{"formula": "Na4Cu2GeSbS2", "sg": "I4/mmm", "xc": "vdW-DF3-opt2", "volume of the conventional unit cell [Å³]": 397.8, "number of formula units Z": 2}
{"formula": "Pb2SeTe", "sg": "R-3m, No. 166", "xc": "MS2", "volume of the conventional unit cell (hexagonal axes) [Å³]": 371.0, "number of formula units Z": 3, "volume per atom [Å³]": 30.92}
{"formula": "ZrPd3B", "sg": "Pm-3m, No. 221", "xc": "hybrid DFT (HSE06)", "volume of the conventional unit cell [Å³]": 74.73, "number of formula units Z": 1}
{"formula": "In5N2P2As", "sg": "I-4m2, No. 119", "xc": "DFT-PBEsol", "volume of the conventional unit cell (Z = 2) [Å³]": 429.1}
{"formula": "SrMg", "sg": "Pm-3m, No. 221", "xc": "DFT-PBEsol", "volume of the conventional unit cell (Z = 1) [Å³]": 70.41}
{"formula": "KH", "sg": "R3m, No. 160", "xc": "BLYP", "volume of the conventional unit cell (hexagonal axes, Z = 6) [Å³]": 278.6}
{"formula": "Pb3SSeTe", "sg": "I4mm", "xc": "DFT-PBE", "volume of the conventional unit cell [Å³]": 376.2, "number of formula units Z": 2, "volume per atom [Å³]": 31.35}
{"formula": "NiSe2", "sg": "P63mc", "xc": "r2SCAN+rVV10", "volume of the conventional unit cell (6 atoms) [Å³]": 111.7}
{"formula": "tetragonal Fe2B", "sg": "I4/mcm, No. 140", "xc": "DFT-PBEsol", "volume of the conventional unit cell (Z = 4) [Å³]": 104.8}
{"formula": "ZrTiAs", "sg": "I4/mmm, No. 139", "xc": "HSEsol", "volume of the conventional unit cell (12 atoms) [Å³]": 204.9, "volume per atom [Å³]": 17.07}
{"formula": "YAuGe", "sg": "P63mc", "xc": "r2SCAN+D4", "volume of the conventional unit cell [Å³]": 124.3, "number of atoms in the cell": 6}
{"formula": "Pr2SiP", "sg": "Cmcm", "xc": "DFT (r2SCAN)", "volume of the conventional unit cell [Å³]": 416.8, "number of formula units Z": 4}
{"formula": "Pb2VO4", "sg": "I4/mmm, No. 139", "xc": "optB88-vdW", "volume of the conventional unit cell (Z = 2) [Å³]": 195.7, "volume per atom [Å³]": 13.98}
{"formula": "Y2VAsO8", "sg": "I-4m2", "xc": "PET-OMAD-S (machine-learned potential)", "volume of the conventional unit cell [Å³]": 316.0, "number of atoms in the cell": 24, "volume per atom [Å³]": 13.17}
{"formula": "ZrTe2", "sg": "P-3m1, No. 164", "xc": "vdW-DF3-opt2", "volume of the conventional unit cell (Z = 1) [Å³]": 88.59}
{"formula": "GeSi2N4", "sg": "Pm, No. 6", "xc": "GFN1-xTB (tight binding)", "volume of the conventional unit cell (Z = 2) [Å³]": 165.4, "volume per atom [Å³]": 11.82}
{"formula": "Y2CuTe", "sg": "Cmcm, No. 63", "xc": "r2SCAN+rVV10", "volume of the conventional unit cell [Å³]": 403.2, "number of atoms in the cell": 16, "volume per atom [Å³]": 25.20}
{"formula": "K4CrAgAs3", "sg": "P2_1/m, No. 11", "xc": "r2SCAN+rVV10", "volume of the conventional unit cell (Z = 2) [Å³]": 520.4}
{"formula": "CuAgBr2Cl2", "sg": "C2, No. 5", "xc": "DFT (LDA)", "remark": "not the ground state; doubtful", "volume of the conventional unit cell [Å³]": 523.3, "number of formula units Z": 4}
{"formula": "8H hexagonal perovskite LiBa4Ta3O12", "xc": "revPBE", "volume of the conventional unit cell (40 atoms) [Å³]": 583.2}
{"formula": "Zn6PtO8", "sg": "C2/m, No. 12", "xc": "hybrid DFT (HSE06)", "volume of the conventional unit cell (30 atoms) [Å³]": 360.3}
{"formula": "Tl2MoO6", "sg": "P-31m, No. 162", "xc": "DFT-PBEsol", "volume of the conventional unit cell (Z = 1) [Å³]": 114.9, "volume per atom [Å³]": 12.77}
{"formula": "B2 MgRh", "xc": "DFT (r2SCAN)", "volume of the conventional unit cell (2 atoms) [Å³]": 29.45, "volume per atom [Å³]": 14.73}
{"formula": "EuNi3N3", "sg": "Pmm2, No. 25", "xc": "DFT (r2SCAN)", "volume of the conventional unit cell (35 atoms) [Å³]": 543.5}
{"formula": "Ga4GeO4", "sg": "Cmc2_1, No. 36", "xc": "DFT (r2SCAN)", "volume of the conventional unit cell (Z = 4) [Å³]": 608.1}
{"formula": "TiV2S7", "sg": "P21/m", "xc": "r2SCAN+rVV10", "volume of the conventional unit cell [Å³]": 1104, "number of formula units Z": 6}
{"formula": "ZrMnGe2", "sg": "Pbam, No. 55", "xc": "DFT (r2SCAN)", "volume of the conventional unit cell [Å³]": 790.6, "number of formula units Z": 12, "volume per atom [Å³]": 16.47}
{"formula": "Hf4ZrS8Te2", "sg": "C2/m", "xc": "rev-vdW-DF2", "volume of the conventional unit cell [Å³]": 735.0, "number of atoms in the cell": 30}
{"formula": "MgGe2Zn2O5", "sg": "R3m", "xc": "hybrid DFT (HSE06)", "volume of the conventional unit cell (hexagonal axes) [Å³]": 421.4, "number of atoms in the cell": 30}
{"formula": "NaCa5Nb6O19", "sg": "P2_1, No. 4", "xc": "DFT (r2SCAN)", "volume of the conventional unit cell [Å³]": 792.4, "number of formula units Z": 2, "volume per atom [Å³]": 12.78}
{"formula": "AlTe", "sg": "I4/mcm, No. 140", "xc": "DFT (r2SCAN)", "volume of the conventional unit cell (16 atoms) [Å³]": 460.3, "volume per atom [Å³]": 28.77}
{"formula": "SiSe2", "sg": "P2_1/c, No. 14", "xc": "hybrid DFT (HSE06)", "volume of the conventional unit cell (36 atoms) [Å³]": 976.4, "volume per atom [Å³]": 27.12}